DFT results

formula	space group	theory	volume of the unit cell [Å³]	number of atoms in the cell
B2 Pt1 Rh1	F222, #22	HSE06	212.3	16